DFT results

Compound, Space group, Case, Method, Cubic forces at classical thermal displacements percent of harmonic, Four phonon percent of heat carrying phonons scattering, Tunnelling percent of conductivity
WCaSr2O6, "P21/c, #14", calculated at 600 K, r2SCAN, 23, 19, 37
Sb2AsSe2, "C2/m, #12", calculated at 300 K, r²SCAN+rVV10, 18, 13, 6
antifluorite Be2C, -, calculated at 300 K, r2SCAN, 13, 8, 1
MgCu2SiTe4, "I-42m, #121", calculated at 300 K, r²SCAN+rVV10, 21, 18, 1